First-principles data

* Sc3BN (#107): r2SCAN meta-GGA cell volume V (10 atoms) 156.4 Å³
* SnGe3Te4 (#12): AM05 cell volume V 434.5 Å³, number of formula units Z 2, volume per atom 27.16 Å³
* NaBa7Nb4V4O24 (#8): HSE06 hybrid DFT cell volume V (Z = 2) 1035 Å³
* BaW2TeO9 (P21): r2SCAN meta-GGA cell volume V (Z = 2) 367.4 Å³
* LaLuSi2 (#38): PET-OMat-S (machine-learned potential) cell volume V 185.3 Å³, number of atoms in the cell 8
* HgSn4SeTe4 (I4mm): HSE06 hybrid DFT cell volume V (Z = 2) 613.3 Å³, volume per atom 30.66 Å³
* Mg4Zn4S5Se3 (#156): DFT (PBEsol) cell volume V (16 atoms) 352.6 Å³
* MgTiAgAu (#216): r2SCAN meta-GGA cell volume V (16 atoms) 274.2 Å³
* BiAl2Se4 (#126): r2SCAN+rVV10 cell volume V 755.7 Å³, number of atoms in the cell 28
* HfPt3Se8 (#10): PBE+D3(BJ) cell volume V 257.8 Å³, number of atoms in the cell 12
* Sn2GeSiO8 (#44): DFT (PBEsol) cell volume V 249.8 Å³, number of formula units Z 2
* SiGe (P-6m2): GFN1-xTB (tight binding) cell volume V 185.3 Å³, number of formula units Z 4
* wurtzite CdTe (#186): PET-OMAD-S+D3(BJ) (machine-learned potential) cell volume V 131.8 Å³, number of formula units Z 2, volume per atom 32.96 Å³
* Ga2TeS2 (I41md): r2SCANh cell volume V (Z = 4) 519.6 Å³
* Rh2Si (#62): revPBE+D3 cell volume V 153.0 Å³, number of atoms in the cell 12
* Ta2ReB2 (#127): r2SCAN meta-GGA cell volume V 119.0 Å³, number of formula units Z 2
* Ca3Au2AgIn3 (#189): PET-OMAD-S (machine-learned potential) cell volume V 208.3 Å³, number of atoms in the cell 9
* Ba2La2O5 (#14): SevenNet-l3i5 (machine-learned potential) cell volume V (Z = 2) 337.5 Å³
* hcp Zr: DFT (PBEsol) cell volume V (2 atoms) 44.97 Å³
* Nb2WRe5N12 (#38): DFT (PBEsol) cell volume V (Z = 2) 436.0 Å³, volume per atom 10.90 Å³
* La2MnGa6 (#225): r2SCAN meta-GGA cell volume V (36 atoms) 736.2 Å³
* InGaPAs (#6): DFT-LDA cell volume V (8 atoms) 190.6 Å³
* WMoRu2 (#47): DFT-LDA cell volume V 56.50 Å³, number of formula units Z 1, volume per atom 14.13 Å³
* Ta3Mn2Ga6 (Pmmn): DFT (PBE) cell volume V 338.4 Å³, number of formula units Z 2
* SiC (#65): r2SCAN meta-GGA cell volume V 116.2 Å³, number of atoms in the cell 8
* Nb2MoRu (P4/mmm): DFT-LDA cell volume V 61.98 Å³, number of atoms in the cell 4, volume per atom 15.49 Å³
* In3GaN2As2 (#8): HSE06 hybrid DFT cell volume V (16 atoms) 316.1 Å³, volume per atom 19.76 Å³
* Ir4Ni (#12): SevenNet-l3i5 (machine-learned potential) cell volume V (Z = 2) 140.9 Å³
* Ti8C5 (#166): DFT (PBE) cell volume V (hexagonal axes, Z = 3) 484.7 Å³
* rock-salt InP: PBE+D4 cell volume V (8 atoms) 164.8 Å³, volume per atom 20.61 Å³
* Th3In2Po3 (#123): r2SCAN meta-GGA cell volume V (8 atoms) 273.9 Å³
* YScInN3 (#156): LAK cell volume V 79.28 Å³, number of atoms in the cell 6, volume per atom 13.21 Å³